According to PET-OMAD-S (machine-learned potential), Cu4In4Mg3Pb3 (C2/m) (C2/m ordered phase, 100% dissimilar pairs) has a volume of 20.7 Å³/atom.

According to DFT (r2SCAN), CoNOPa (P4/mmm) has an O 2p orbital occupancy per atom of 4.7, an O 2p-band center vs. EF (occupied states) of -6.75 eV, a N 2p orbital occupancy per atom of 3.9 and a N 2p-band center vs. EF (occupied states) of -5.02 eV.

At the hybrid DFT (HSE06) level, a neutral vacant selenium site (3-fold site) in Ga2Se3 (I41md) (40-atom supercell, Ga-rich conditions) shows a defect formation enthalpy ΔHf of 1.19 eV.

According to DFT (r2SCAN), Au3CuLa2 (Fmmm) has a DOS at EF with SOC of 0.63 per eV per atom.